Computed values

- Bi<sub>2</sub>NiMg<sub>6</sub> (P-62m, No. 189): r²SCAN imaginary part of the dielectric constant due to interband transitions at 3 eV 19, imaginary part of the dielectric constant due to interband transitions at 5 eV 4.3
- Sn<sub>2</sub>In<sub>2</sub>Ba<sub>2</sub>As (C2/m, No. 12): r²SCAN imaginary part of the dielectric constant due to interband transitions at 0.5 eV 31, imaginary part of the dielectric constant due to interband transitions at 0.75 eV 24, imaginary part of the dielectric constant due to interband transitions at 1 eV 23, imaginary part of the dielectric constant due to interband transitions at 1.25 eV 19, imaginary part of the dielectric constant due to interband transitions at 1.5 eV 19, imaginary part of the dielectric constant due to interband transitions at 2 eV 16
- Pd<sub>5</sub>MgY<sub>4</sub> (P4/mmm, No. 123): r²SCAN imaginary part of the dielectric constant due to interband transitions at 0.5 eV 67, imaginary part of the dielectric constant due to interband transitions at 0.75 eV 22, imaginary part of the dielectric constant due to interband transitions at 1 eV 19, imaginary part of the dielectric constant due to interband transitions at 1.25 eV 18, imaginary part of the dielectric constant due to interband transitions at 1.5 eV 14, imaginary part of the dielectric constant due to interband transitions at 2 eV 7.8
- Sn<sub>2</sub>Pd<sub>3</sub>Y (P6<sub>3</sub>/mmc, No. 194): r²SCAN imaginary part of the dielectric constant due to interband transitions at 0.5 eV 73, imaginary part of the dielectric constant due to interband transitions at 0.75 eV 37, imaginary part of the dielectric constant due to interband transitions at 1 eV 27, imaginary part of the dielectric constant due to interband transitions at 1.25 eV 18, imaginary part of the dielectric constant due to interband transitions at 1.5 eV 17, imaginary part of the dielectric constant due to interband transitions at 2 eV 13
- VWMo (Amm2): r²SCAN imaginary part of the dielectric constant due to interband transitions at 3 eV 20, imaginary part of the dielectric constant due to interband transitions at 5 eV 19
- Pt<sub>2</sub>CoFe (P4/mmm, No. 123): r²SCAN imaginary part of the dielectric constant due to interband transitions at 3 eV 16, imaginary part of the dielectric constant due to interband transitions at 5 eV 6.9
- Ni<sub>5</sub>SrAs<sub>3</sub> (Cmcm, No. 63): r²SCAN imaginary part of the dielectric constant due to interband transitions at 3 eV 7.5, imaginary part of the dielectric constant due to interband transitions at 5 eV 7.2
- Ca2LaCu2Ge2 (R-3m): r2SCAN+rVV10 imaginary part of the dielectric constant due to interband transitions at 3 eV 6.7, imaginary part of the dielectric constant due to interband transitions at 5 eV 6.6
- In<sub>3</sub>Pt<sub>2</sub>RhMg<sub>3</sub> (P-62m, No. 189): r²SCAN imaginary part of the dielectric constant due to interband transitions at 3 eV 7.7, imaginary part of the dielectric constant due to interband transitions at 5 eV 5.7
- Au<sub>7</sub>Ag<sub>2</sub>Pd<sub>2</sub> (Immm, No. 71): r²SCAN imaginary part of the dielectric constant due to interband transitions at 0.5 eV 95, imaginary part of the dielectric constant due to interband transitions at 0.75 eV 40, imaginary part of the dielectric constant due to interband transitions at 1 eV 19, imaginary part of the dielectric constant due to interband transitions at 1.25 eV 16, imaginary part of the dielectric constant due to interband transitions at 1.5 eV 18, imaginary part of the dielectric constant due to interband transitions at 2 eV 16
- Ba2BiRhO6 (Fm-3m): r²SCAN imaginary part of the dielectric constant due to interband transitions at 0.5 eV 7.4, imaginary part of the dielectric constant due to interband transitions at 0.75 eV 1.6, imaginary part of the dielectric constant due to interband transitions at 1 eV 0.80, imaginary part of the dielectric constant due to interband transitions at 1.25 eV 0.48, imaginary part of the dielectric constant due to interband transitions at 1.5 eV 0.84, imaginary part of the dielectric constant due to interband transitions at 2 eV 9.2
- PbAl<sub>5</sub>Ra<sub>5</sub> (P-6m2, No. 187): r²SCAN imaginary part of the dielectric constant due to interband transitions at 3 eV 14, imaginary part of the dielectric constant due to interband transitions at 5 eV 3.0
- Ni<sub>7</sub>TiSb<sub>2</sub>As<sub>2</sub> (I4/mmm, No. 139): r²SCAN imaginary part of the dielectric constant due to interband transitions at 0.5 eV 71, imaginary part of the dielectric constant due to interband transitions at 0.75 eV 60, imaginary part of the dielectric constant due to interband transitions at 1 eV 40, imaginary part of the dielectric constant due to interband transitions at 1.25 eV 41, imaginary part of the dielectric constant due to interband transitions at 1.5 eV 40, imaginary part of the dielectric constant due to interband transitions at 2 eV 22
- Ba2La4Sb3N2 (I4/mmm): r2SCAN+rVV10 imaginary part of the dielectric constant due to interband transitions at 0.5 eV 4.5, imaginary part of the dielectric constant due to interband transitions at 0.75 eV 1.8, imaginary part of the dielectric constant due to interband transitions at 1 eV 1.1, imaginary part of the dielectric constant due to interband transitions at 1.25 eV 4.7, imaginary part of the dielectric constant due to interband transitions at 1.5 eV 5.9, imaginary part of the dielectric constant due to interband transitions at 2 eV 5.4
- Pt2Sb (Aea2): r²SCAN imaginary part of the dielectric constant due to interband transitions at 0.5 eV 84, imaginary part of the dielectric constant due to interband transitions at 0.75 eV 53, imaginary part of the dielectric constant due to interband transitions at 1 eV 40, imaginary part of the dielectric constant due to interband transitions at 1.25 eV 35, imaginary part of the dielectric constant due to interband transitions at 1.5 eV 31, imaginary part of the dielectric constant due to interband transitions at 2 eV 27
- tetragonal TbRhIn$_5$ (P4/mmm): r²SCAN imaginary part of the dielectric constant due to interband transitions at 3 eV 13, imaginary part of the dielectric constant due to interband transitions at 5 eV 6.8
- PrCoSi (P4/nmm): r²SCAN imaginary part of the dielectric constant due to interband transitions at 0.5 eV 26, imaginary part of the dielectric constant due to interband transitions at 0.75 eV 35, imaginary part of the dielectric constant due to interband transitions at 1 eV 32, imaginary part of the dielectric constant due to interband transitions at 1.25 eV 28, imaginary part of the dielectric constant due to interband transitions at 1.5 eV 20, imaginary part of the dielectric constant due to interband transitions at 2 eV 17
- Y6SnP3S2 (C2/m): r²SCAN imaginary part of the dielectric constant due to interband transitions at 3 eV 8.7, imaginary part of the dielectric constant due to interband transitions at 5 eV 7.4
- tetragonal BaPrMn$_2$O$_5$ (P4/mmm): r2SCAN+U imaginary part of the dielectric constant due to interband transitions at 0.5 eV 0.00, imaginary part of the dielectric constant due to interband transitions at 0.75 eV 0.00, imaginary part of the dielectric constant due to interband transitions at 1 eV 0.01, imaginary part of the dielectric constant due to interband transitions at 1.25 eV 0.29, imaginary part of the dielectric constant due to interband transitions at 1.5 eV 0.22, imaginary part of the dielectric constant due to interband transitions at 2 eV 0.13
- Hf<sub>4</sub>SbAsP<sub>2</sub> (P-6m2, No. 187): r²SCAN imaginary part of the dielectric constant due to interband transitions at 3 eV 13, imaginary part of the dielectric constant due to interband transitions at 5 eV 9.4
- Ga<sub>3</sub>AgBa<sub>2</sub>Ge<sub>4</sub> (P-4m2, No. 115): r²SCAN imaginary part of the dielectric constant due to interband transitions at 0.5 eV 46, imaginary part of the dielectric constant due to interband transitions at 0.75 eV 33, imaginary part of the dielectric constant due to interband transitions at 1 eV 17, imaginary part of the dielectric constant due to interband transitions at 1.25 eV 14, imaginary part of the dielectric constant due to interband transitions at 1.5 eV 18, imaginary part of the dielectric constant due to interband transitions at 2 eV 23
- Cu<sub>2</sub>Pt<sub>5</sub>Ge (Pbam, No. 55): r²SCAN imaginary part of the dielectric constant due to interband transitions at 3 eV 12, imaginary part of the dielectric constant due to interband transitions at 5 eV 6.9
- Zr2Pd3Au4 (C2/m): r²SCAN imaginary part of the dielectric constant due to interband transitions at 3 eV 19, imaginary part of the dielectric constant due to interband transitions at 5 eV 8.5
- Ta<sub>2</sub>ZrN<sub>4</sub> (Cmcm, No. 63): r²SCAN imaginary part of the dielectric constant due to interband transitions at 0.5 eV 31, imaginary part of the dielectric constant due to interband transitions at 0.75 eV 16, imaginary part of the dielectric constant due to interband transitions at 1 eV 15, imaginary part of the dielectric constant due to interband transitions at 1.25 eV 17, imaginary part of the dielectric constant due to interband transitions at 1.5 eV 15, imaginary part of the dielectric constant due to interband transitions at 2 eV 6.8
- InWHf<sub>2</sub> (P4/mmm, No. 123): r²SCAN imaginary part of the dielectric constant due to interband transitions at 0.5 eV 13, imaginary part of the dielectric constant due to interband transitions at 0.75 eV 28, imaginary part of the dielectric constant due to interband transitions at 1 eV 15, imaginary part of the dielectric constant due to interband transitions at 1.25 eV 15, imaginary part of the dielectric constant due to interband transitions at 1.5 eV 19, imaginary part of the dielectric constant due to interband transitions at 2 eV 19
- La5CoGa2 (Pbam): r²SCAN imaginary part of the dielectric constant due to interband transitions at 0.5 eV 77, imaginary part of the dielectric constant due to interband transitions at 0.75 eV 55, imaginary part of the dielectric constant due to interband transitions at 1 eV 38, imaginary part of the dielectric constant due to interband transitions at 1.25 eV 34, imaginary part of the dielectric constant due to interband transitions at 1.5 eV 25, imaginary part of the dielectric constant due to interband transitions at 2 eV 21
- In<sub>4</sub>Pt<sub>2</sub>Mg (R-3m, No. 166): r²SCAN imaginary part of the dielectric constant due to interband transitions at 3 eV 11, imaginary part of the dielectric constant due to interband transitions at 5 eV 4.9
- InTi<sub>4</sub>GeC<sub>2</sub> (P-6m2, No. 187): r²SCAN imaginary part of the dielectric constant due to interband transitions at 3 eV 13, imaginary part of the dielectric constant due to interband transitions at 5 eV 11
- GaRh<sub>3</sub> (Pmmn, No. 59): r²SCAN imaginary part of the dielectric constant due to interband transitions at 0.5 eV 87, imaginary part of the dielectric constant due to interband transitions at 0.75 eV 80, imaginary part of the dielectric constant due to interband transitions at 1 eV 70, imaginary part of the dielectric constant due to interband transitions at 1.25 eV 58, imaginary part of the dielectric constant due to interband transitions at 1.5 eV 44, imaginary part of the dielectric constant due to interband transitions at 2 eV 31
- Sn<sub>2</sub>Y<sub>2</sub>Sr<sub>2</sub>O (I4/mmm, No. 139): r²SCAN imaginary part of the dielectric constant due to interband transitions at 0.5 eV 14, imaginary part of the dielectric constant due to interband transitions at 0.75 eV 14, imaginary part of the dielectric constant due to interband transitions at 1 eV 10, imaginary part of the dielectric constant due to interband transitions at 1.25 eV 10, imaginary part of the dielectric constant due to interband transitions at 1.5 eV 12, imaginary part of the dielectric constant due to interband transitions at 2 eV 9.5
- Zr2Ni6Ge (P-3m1): r²SCAN imaginary part of the dielectric constant due to interband transitions at 3 eV 15, imaginary part of the dielectric constant due to interband transitions at 5 eV 8.2
- Sc<sub>4</sub>SbPSe<sub>2</sub> (P2/m, No. 10): r²SCAN imaginary part of the dielectric constant due to interband transitions at 3 eV 7.9, imaginary part of the dielectric constant due to interband transitions at 5 eV 8.7